compound & symmetry & case & theory & remark & result \\
\hline
SrB$_2$S$_4$ & P2$_1$/c, No. 14 & N on the S site (N$_{\mathrm{S}}$), Wyck. 4e, frac. coords [0.47, 0.2, 0.06] & r2SCAN with HSE06 band edges & - & zero phonon line (electron capture at charge 0) 3.04 eV; relaxation energy (electron capture at charge 0) 1.07 eV; mean phonon energy (electron capture at charge 0) 55 meV; classical barrier to nonradiative capture (electron capture at charge 0) 0.90 eV; emission peak if radiative (electron capture at charge 0) 1.97 eV; emission width at 300 K (electron capture at charge 0) 0.64 eV \\
Sn$_2$HfF$_8$ & C2/m, No. 12 & - & the RPA on formation and cohesion (on r2SCAN's orbitals) & from white Sn & formation energy by the RPA -3.02 eV per atom \\
PdAl2 & Fm-3m & Mn substituting for Pd, 1 in 16 & HSE06 & doubtful & density of states within about 0.4 eV of the Fermi level 0.284 states/eV per atom; net spin moment of the cell 4.078 μB \\
CsCl-type ruthenium monoaluminide & - & - & rev-vdW-DF2 & - & density of states within about 0.4 eV of the Fermi level 0.752 states/eV per atom \\
Hg6S3Se2Te & R3m & - & MACE-MPA-0 (machine-learned potential) & - & volume 30 Å³/atom \\
europium tantalate & P2/c, No. 13 & temp. 600 K & r2SCAN & - & lattice thermal conductivity within one 100 nm grain (a) 3.2 W/(m K); lattice thermal conductivity within one 100 nm grain (b) 2.4 W/(m K); lattice thermal conductivity within one 100 nm grain (c) 3.4 W/(m K) \\
SrMn(CO3)2 & R-3 & (10-14) surface, ending in O over O and SrMnC2O2, from the bulk band edges & HSE06 & - & surface ionization energy 6.2 eV \\
Pt$_2$Nd$_2$O$_7$ & Fd$\bar{3}$m, No. 227 & - & r2SCAN & - & bulk modulus 202 GPa \\
Zr$_6$Ca$_2$SrN$_9$ & C2/m, No. 12 & - & r2SCAN & - & bulk modulus 196 GPa \\
WP$_4$O$_{12}$ & C2/c, No. 15 & - & HSE06 & - & sizes of the largest moments within atomic spheres (W) 0.94 μB \\
Fe4Ir2AlSi & P-4m2 & - & r2SCAN & - & formation energy -0.4 eV/atom \\
K2Fe(SO4)2·6H2O & P21/c & - & HSE06 & - & calculated least direct gap 4.35 eV \\